r2SCAN+U run on Ba2SnVO6 (I4/mmm) finished: number of electrons in occupied 5p states per Ba atom = 5.9, barycentre of the filled part of the Ba 5p band referenced to the valence band edge E_v = -11.17 eV, number of electrons in occupied 5s states per Sn atom = 0.6, barycentre of the filled part of the Sn 5s band referenced to the valence band edge E_v = -7.70 eV, number of electrons in occupied 5p states per Sn atom = 0.9, barycentre of the filled part of the Sn 5p band referenced to the valence band edge E_v = -5.05 eV